At the r2SCAN meta-GGA level, Ti3IrN (Pm-3m, no. 221) shows a density of electronic states at ε_F of 0.59 per eV per atom. At the r2SCAN with spin–orbit coupling level, Na2MgZnSb2 (Ibam, no. 72) shows a r2SCAN band gap with spin-orbit coupling of 0.47 eV. Experimentally, unstrained WSe2 (2H, P63/mmc) has a band gap of 1.2 eV (bulk, indirect). According to GFN1-xTB (tight binding), 2H-WSe2 (+0.5% uniaxial strain along [11-20]) has a calculated E_gap of 1.4 eV. According to r2SCAN+rVV10, CsSrAsBr6 (P312, no. 149) has an energy above the ground-state hull of 103 meV atom⁻¹, an E_coh of 3.05 eV/atom and a calculated density of 3.51 g/cm^3. As measured, CuO (C2/c) has a density of 6.49 g/cm³. At the r2SCAN+U level, CuO (Pbam, no. 55) shows a calculated density of 6.32 g/cm^3 and an energy relative to competing phases of 28 meV atom⁻¹. According to HSE06 with spin–orbit coupling, Rh2WO6 (P4_2/mnm, no. 136) has an intrinsic thermopower at 900 K of -425 μV K⁻¹. According to r2SCAN meta-GGA, the (1 1 0) surface plane of AgInCr4Se8 (F-43m, no. 216) (top layer half a layer of Se, then AgInCr2Se4, from the bulk band edges) has an E_vac − E_CBM of 5.5 eV. According to r2SCAN+rVV10, FrAs4O6Cl (P6/mmm) (at 300 K) has a median mean free path of heat-carrying phonons of 5.7 nm, a median speed of heat-carrying phonons of 3.0 km/s and a median lifetime of heat-carrying phonons of 1.7 ps. According to r2SCAN meta-GGA, the (0 0 1) surface plane of Zr3Fe (C2/m, no. 12) (top layer Zr, then Zr and Fe) has a work function φ of 3.1 eV. At the r2SCAN meta-GGA level, La3IrAg2 (Cmmm, no. 65) shows a reflectivity (450 nm) of 49 %, a reflectivity (550 nm) of 52 %, a reflectivity (633 nm) of 49 % and a reflectivity (650 nm) of 49 %. At the PET-OMat-S (machine-learned potential) level, InGa3Al2N6 (R3, no. 146) (-2% biaxial strain in the (11-20) plane) shows an E(ε) − E(0) of 10.35 meV atom⁻¹ and a half-trace of the in-plane stress tensor (compression negative) of -7.048 GPa. According to r2SCAN meta-GGA, Zr4Ni2Ga5 (P2/m) has an interband contribution to ε_2 at 0.5 eV of 64, an interband contribution to ε_2 at 0.75 eV of 47, an interband contribution to ε_2 at 1 eV of 31, an interband contribution to ε_2 at 1.25 eV of 26, an interband contribution to ε_2 at 1.5 eV of 23 and an interband contribution to ε_2 at 2 eV of 23.